r²SCAN predicts that monoclinic Ag2Zn3F8 [C2/m, monoclinic] has an isochoric heat capacity CV at T = 50 K of 83 J/(mol K), an isochoric heat capacity CV at T = 100 K of 166 J/(mol K), an isochoric heat capacity CV at T = 200 K of 256 J/(mol K), an isochoric heat capacity CV at T = 298 K of 289 J/(mol K), an isochoric heat capacity CV at T = 600 K of 315 J/(mol K) and an isochoric heat capacity CV at T = 1000 K of 321 J/(mol K).
r²SCAN gives Sr3Al2TiO9 [P-3m1] an isochoric heat capacity CV at T = 50 K of 38 J/(mol K), an isochoric heat capacity CV at T = 100 K of 122 J/(mol K), an isochoric heat capacity CV at T = 200 K of 242 J/(mol K), an isochoric heat capacity CV at T = 298 K of 298 J/(mol K), an isochoric heat capacity CV at T = 600 K of 352 J/(mol K) and an isochoric heat capacity CV at T = 1000 K of 366 J/(mol K).
r²SCAN predicts that monoclinic Ag2NiCr2Se6 [C2/m, monoclinic] has an isochoric heat capacity CV at T = 50 K of 101 J/(mol K), an isochoric heat capacity CV at T = 100 K of 188 J/(mol K), an isochoric heat capacity CV at T = 200 K of 245 J/(mol K), an isochoric heat capacity CV at T = 298 K of 261 J/(mol K), an isochoric heat capacity CV at T = 600 K of 271 J/(mol K) and an isochoric heat capacity CV at T = 1000 K of 273 J/(mol K).
r²SCAN gives K2Y4Cu4Se9 [C2/m] an isochoric heat capacity CV at T = 50 K of 188 J/(mol K), an isochoric heat capacity CV at T = 100 K of 352 J/(mol K), an isochoric heat capacity CV at T = 200 K of 437 J/(mol K), an isochoric heat capacity CV at T = 298 K of 456 J/(mol K), an isochoric heat capacity CV at T = 600 K of 469 J/(mol K) and an isochoric heat capacity CV at T = 1000 K of 473 J/(mol K).
r²SCAN gives hexagonal Cr3AlC2 [P63/mmc, hexagonal] an isochoric heat capacity CV at T = 50 K of 9.6 J/(mol K), an isochoric heat capacity CV at T = 100 K of 43.8 J/(mol K), an isochoric heat capacity CV at T = 200 K of 90.6 J/(mol K), an isochoric heat capacity CV at T = 298 K of 114.6 J/(mol K), an isochoric heat capacity CV at T = 600 K of 138.6 J/(mol K) and an isochoric heat capacity CV at T = 1000 K of 145.2 J/(mol K).
r2SCAN+rVV10 gives SiSe [Cmc21] an isochoric heat capacity CV at T = 50 K of 14.4 J/(mol K), an isochoric heat capacity CV at T = 100 K of 24.8 J/(mol K), an isochoric heat capacity CV at T = 200 K of 37.2 J/(mol K), an isochoric heat capacity CV at T = 298 K of 43.0 J/(mol K), an isochoric heat capacity CV at T = 600 K of 48.0 J/(mol K) and an isochoric heat capacity CV at T = 1000 K of 49.2 J/(mol K).
r²SCAN gives monoclinic CuBF4 (copper(I) tetrafluoroborate) [P21/c, monoclinic] an isochoric heat capacity CV at T = 50 K of 34.8 J/(mol K), an isochoric heat capacity CV at T = 100 K of 59.4 J/(mol K), an isochoric heat capacity CV at T = 200 K of 88.8 J/(mol K), an isochoric heat capacity CV at T = 298 K of 106.8 J/(mol K), an isochoric heat capacity CV at T = 600 K of 133.2 J/(mol K) and an isochoric heat capacity CV at T = 1000 K of 142.8 J/(mol K).
Measurements on Tl2CS3 (phase not stated) find a heat capacity of 136.5 J/(mol K) (298 K). r2SCAN+rVV10 predicts that monoclinic Tl2CS3 (thallium(I) trithiocarbonate) [C2/c, monoclinic] has an isochoric heat capacity CV at T = 50 K of 67.8 J/(mol K), an isochoric heat capacity CV at T = 100 K of 93.0 J/(mol K), an isochoric heat capacity CV at T = 200 K of 115.2 J/(mol K), an isochoric heat capacity CV at T = 298 K of 126.6 J/(mol K), an isochoric heat capacity CV at T = 600 K of 141.6 J/(mol K) and an isochoric heat capacity CV at T = 1000 K of 146.4 J/(mol K).
r2SCAN+U gives orthorhombic MgTi2O4 [Imma, orthorhombic] an isochoric heat capacity CV at T = 50 K of 9.8 J/(mol K), an isochoric heat capacity CV at T = 100 K of 41.3 J/(mol K), an isochoric heat capacity CV at T = 200 K of 100.8 J/(mol K), an isochoric heat capacity CV at T = 298 K of 132.3 J/(mol K), an isochoric heat capacity CV at T = 600 K of 161.7 J/(mol K) and an isochoric heat capacity CV at T = 1000 K of 170.1 J/(mol K).
r²SCAN gives rhombohedral Rb2TiTeO6 [R3, rhombohedral] an isochoric heat capacity CV at T = 50 K of 46 J/(mol K), an isochoric heat capacity CV at T = 100 K of 93 J/(mol K), an isochoric heat capacity CV at T = 200 K of 157 J/(mol K), an isochoric heat capacity CV at T = 298 K of 193 J/(mol K), an isochoric heat capacity CV at T = 600 K of 232 J/(mol K) and an isochoric heat capacity CV at T = 1000 K of 243 J/(mol K).
r²SCAN gives monoclinic Ca3Ta2O8 [C2/c, monoclinic] an isochoric heat capacity CV at T = 50 K of 42 J/(mol K), an isochoric heat capacity CV at T = 100 K of 108 J/(mol K), an isochoric heat capacity CV at T = 200 K of 202 J/(mol K), an isochoric heat capacity CV at T = 298 K of 251 J/(mol K), an isochoric heat capacity CV at T = 600 K of 302 J/(mol K) and an isochoric heat capacity CV at T = 1000 K of 316 J/(mol K).
r²SCAN gives orthorhombic Na3Y(CO3)3 [Ama2, orthorhombic] an isochoric heat capacity CV at T = 50 K of 48 J/(mol K), an isochoric heat capacity CV at T = 100 K of 134 J/(mol K), an isochoric heat capacity CV at T = 200 K of 219 J/(mol K), an isochoric heat capacity CV at T = 298 K of 262 J/(mol K), an isochoric heat capacity CV at T = 600 K of 334 J/(mol K) and an isochoric heat capacity CV at T = 1000 K of 370 J/(mol K).
r²SCAN predicts that perovskite potassium copper fluoride (KCuF3) [I4/mcm, tetragonal] has an isochoric heat capacity CV at T = 50 K of 28.0 J/(mol K), an isochoric heat capacity CV at T = 100 K of 66.0 J/(mol K), an isochoric heat capacity CV at T = 200 K of 99.0 J/(mol K), an isochoric heat capacity CV at T = 298 K of 111.0 J/(mol K), an isochoric heat capacity CV at T = 600 K of 121.0 J/(mol K) and an isochoric heat capacity CV at T = 1000 K of 123.5 J/(mol K).
r²SCAN predicts that rhombohedral Mg3RuO6 [R-3, rhombohedral] has an isochoric heat capacity CV at T = 50 K of 16 J/(mol K), an isochoric heat capacity CV at T = 100 K of 64 J/(mol K), an isochoric heat capacity CV at T = 200 K of 147 J/(mol K), an isochoric heat capacity CV at T = 298 K of 189 J/(mol K), an isochoric heat capacity CV at T = 600 K of 231 J/(mol K) and an isochoric heat capacity CV at T = 1000 K of 243 J/(mol K).
r²SCAN predicts that hexagonal CaCuP [P63/mmc, hexagonal] has an isochoric heat capacity CV at T = 50 K of 15.3 J/(mol K), an isochoric heat capacity CV at T = 100 K of 42.0 J/(mol K), an isochoric heat capacity CV at T = 200 K of 62.7 J/(mol K), an isochoric heat capacity CV at T = 298 K of 69.0 J/(mol K), an isochoric heat capacity CV at T = 600 K of 73.2 J/(mol K) and an isochoric heat capacity CV at T = 1000 K of 74.4 J/(mol K).
r²SCAN predicts that hexagonal Nb3AlC2 [P63/mmc, hexagonal] has an isochoric heat capacity CV at T = 50 K of 12.0 J/(mol K), an isochoric heat capacity CV at T = 100 K of 49.2 J/(mol K), an isochoric heat capacity CV at T = 200 K of 93.6 J/(mol K), an isochoric heat capacity CV at T = 298 K of 115.8 J/(mol K), an isochoric heat capacity CV at T = 600 K of 139.2 J/(mol K) and an isochoric heat capacity CV at T = 1000 K of 145.8 J/(mol K).
r2SCAN+U gives rhombohedral Mn2FeNbO6 [R3, rhombohedral] an isochoric heat capacity CV at T = 50 K of 25 J/(mol K), an isochoric heat capacity CV at T = 100 K of 81 J/(mol K), an isochoric heat capacity CV at T = 200 K of 160 J/(mol K), an isochoric heat capacity CV at T = 298 K of 198 J/(mol K), an isochoric heat capacity CV at T = 600 K of 234 J/(mol K) and an isochoric heat capacity CV at T = 1000 K of 244 J/(mol K).
r2SCAN+U gives rhombohedral BiMg2FeO6 [R3, rhombohedral] an isochoric heat capacity CV at T = 50 K of 18 J/(mol K), an isochoric heat capacity CV at T = 100 K of 63 J/(mol K), an isochoric heat capacity CV at T = 200 K of 147 J/(mol K), an isochoric heat capacity CV at T = 298 K of 191 J/(mol K), an isochoric heat capacity CV at T = 600 K of 232 J/(mol K) and an isochoric heat capacity CV at T = 1000 K of 243 J/(mol K).
r²SCAN gives orthorhombic NaMgH3 (sodium magnesium hydride) [Pnma, orthorhombic] an isochoric heat capacity CV at T = 50 K of 11.0 J/(mol K), an isochoric heat capacity CV at T = 100 K of 30.0 J/(mol K), an isochoric heat capacity CV at T = 200 K of 52.0 J/(mol K), an isochoric heat capacity CV at T = 298 K of 69.0 J/(mol K), an isochoric heat capacity CV at T = 600 K of 99.5 J/(mol K) and an isochoric heat capacity CV at T = 1000 K of 114.0 J/(mol K).
r²SCAN gives cubic SrCa3O4 [Pm-3m, cubic] an isochoric heat capacity CV at T = 50 K of 19.2 J/(mol K), an isochoric heat capacity CV at T = 100 K of 77.6 J/(mol K), an isochoric heat capacity CV at T = 200 K of 146.4 J/(mol K), an isochoric heat capacity CV at T = 298 K of 172.0 J/(mol K), an isochoric heat capacity CV at T = 600 K of 192.0 J/(mol K) and an isochoric heat capacity CV at T = 1000 K of 196.8 J/(mol K).
r²SCAN predicts that hexagonal Ba(ClO4)2·3H2O [P63/m, hexagonal] has an isochoric heat capacity CV at T = 50 K of 88 J/(mol K), an isochoric heat capacity CV at T = 100 K of 158 J/(mol K), an isochoric heat capacity CV at T = 200 K of 244 J/(mol K), an isochoric heat capacity CV at T = 298 K of 300 J/(mol K), an isochoric heat capacity CV at T = 600 K of 384 J/(mol K) and an isochoric heat capacity CV at T = 1000 K of 426 J/(mol K).
Experiment gives PtTe (C2/m) a heat capacity of 49.9 J/(mol K) (296.08 K). r2SCAN+rVV10 predicts that rhombohedral PtTe [R-3m, rhombohedral] has an isochoric heat capacity CV at T = 50 K of 21.2 J/(mol K), an isochoric heat capacity CV at T = 100 K of 38.0 J/(mol K), an isochoric heat capacity CV at T = 200 K of 46.4 J/(mol K), an isochoric heat capacity CV at T = 298 K of 48.2 J/(mol K), an isochoric heat capacity CV at T = 600 K of 49.4 J/(mol K) and an isochoric heat capacity CV at T = 1000 K of 49.8 J/(mol K).
r2SCAN+U gives orthorhombic Y5Mo2O12 [Pmn21, orthorhombic] an isochoric heat capacity CV at T = 50 K of 46 J/(mol K), an isochoric heat capacity CV at T = 100 K of 144 J/(mol K), an isochoric heat capacity CV at T = 200 K of 294 J/(mol K), an isochoric heat capacity CV at T = 298 K of 370 J/(mol K), an isochoric heat capacity CV at T = 600 K of 443 J/(mol K) and an isochoric heat capacity CV at T = 1000 K of 462 J/(mol K).
r2SCAN+rVV10 predicts that tetragonal BaYSe2F [P4/mmm, tetragonal] has an isochoric heat capacity CV at T = 50 K of 58.0 J/(mol K), an isochoric heat capacity CV at T = 100 K of 91.0 J/(mol K), an isochoric heat capacity CV at T = 200 K of 111.5 J/(mol K), an isochoric heat capacity CV at T = 298 K of 118.0 J/(mol K), an isochoric heat capacity CV at T = 600 K of 123.0 J/(mol K) and an isochoric heat capacity CV at T = 1000 K of 124.0 J/(mol K).